crystal, symmetry, system, functional, result
Er₃CuGeS₇, P6₃, at 300 K, r²SCAN, wavenumber below which vibrational modes carry 50% of the heat current 36 cm-1; wavenumber below which vibrational modes carry 90% of the heat current 74 cm-1
InBS2, R-3m, at 300 K, r²SCAN, wavenumber below which vibrational modes carry 50% of the heat current 172 cm-1; wavenumber below which vibrational modes carry 90% of the heat current 323 cm-1
MgCoFe₄O₈, R3m, at 300 K, r²SCAN+U, wavenumber below which vibrational modes carry 50% of the heat current 72 cm-1; wavenumber below which vibrational modes carry 90% of the heat current 153 cm-1
LiYW2O8, P2/c, at 300 K, r²SCAN, wavenumber below which vibrational modes carry 50% of the heat current 59 cm-1; wavenumber below which vibrational modes carry 90% of the heat current 370 cm-1
Al2CrS4, I-4, at 300 K, r²SCAN, wavenumber below which vibrational modes carry 50% of the heat current 51 cm-1; wavenumber below which vibrational modes carry 90% of the heat current 132 cm-1
Ga₄TiO₈, C2/m, at 300 K, r²SCAN, wavenumber below which vibrational modes carry 50% of the heat current 92 cm-1; wavenumber below which vibrational modes carry 90% of the heat current 225 cm-1
MgZrPt₂Sb₂, I4̄2d, at 300 K, r²SCAN, wavenumber below which vibrational modes carry 50% of the heat current 46 cm-1; wavenumber below which vibrational modes carry 90% of the heat current 88 cm-1
Sc₂(SeO₃)(SeO₄)(TeO₃), P2₁/c, at 300 K, r²SCAN, wavenumber below which vibrational modes carry 50% of the heat current 41 cm-1; wavenumber below which vibrational modes carry 90% of the heat current 263 cm-1
CuAlF6, R-3, at 300 K, r²SCAN, wavenumber below which vibrational modes carry 50% of the heat current 94 cm-1; wavenumber below which vibrational modes carry 90% of the heat current 242 cm-1
linnaeite (Co₃S₄), -, at 600 K, r²SCAN, wavenumber below which vibrational modes carry 50% of the heat current 79 cm-1; wavenumber below which vibrational modes carry 90% of the heat current 187 cm-1
CaF2-type NiSi₂, -, at 300 K, r²SCAN, wavenumber below which vibrational modes carry 50% of the heat current 141 cm-1; wavenumber below which vibrational modes carry 90% of the heat current 293 cm-1
Fe₂PdO₅, C2/c, at 600 K, r²SCAN+U, wavenumber below which vibrational modes carry 50% of the heat current 74 cm-1; wavenumber below which vibrational modes carry 90% of the heat current 221 cm-1
Ba₂Co(AsO₄)₂, P1̄, at 300 K, r²SCAN+U, wavenumber below which vibrational modes carry 50% of the heat current 43 cm-1; wavenumber below which vibrational modes carry 90% of the heat current 136 cm-1
AgGa(SeO₄)₂, C2/m, at 300 K, r²SCAN, wavenumber below which vibrational modes carry 90% of the heat current 319 cm-1
aragonite-type LaBO₃, -, at 300 K, r²SCAN, wavenumber below which vibrational modes carry 50% of the heat current 66 cm-1; wavenumber below which vibrational modes carry 90% of the heat current 212 cm-1
Al₂TeSe₄, I4/m, at 600 K, r²SCAN+rVV10, wavenumber below which vibrational modes carry 50% of the heat current 42 cm-1; wavenumber below which vibrational modes carry 90% of the heat current 130 cm-1